DFT results

Compound; Symmetry; Case; Functional; Result
(111) double perovskite La2MgPtO6 surface; -; O-terminated, with 3 O beneath, from the bulk band edges; HSE06; surface ionisation energy 6.33 eV
YReFe11; Imm2; (110) surface; r2SCAN; surface energy per unit area 2.28 J/m^2